crystal & space group & system & functional & E_ads(H) on an anion [eV] \\
\hline
strontium magnesium vanadium oxide (Sr4MgV3O13) & P-1 & (100) facet, on: anion & r2SCAN+U & -2.91 \\
Na2BiSbO6 & P21/c & (100) facet, on: anion & DFT (r2SCAN) & -2.20 \\